Computed values

Task: estimate the r²SCAN result for Mg2Cu in P4/mmm.
Answer: unit-cell volume 59.34 Å³, number of formula units Z 1 and volume per atom 19.78 Å³

Q: What does MACE-MPA-0 (machine-learned potential) give for InAl$_{4}$PSb$_{4}$ in I$\bar{4}$?
A: The unit-cell volume is 572.8 Å³ and the number of formula units Z is 2.

Task: estimate the GGA-PBEsol result for Y$_{2}$Sc$_{2}$InN$_{5}$ in C2.
Answer: unit-cell volume (40 atoms) 509.4 Å³ and volume per atom 12.73 Å³

Task: estimate the GGA-PBE result for YSc$_{2}$AlN$_{4}$ in C2/m.
Answer: unit-cell volume (16 atoms) 187.1 Å³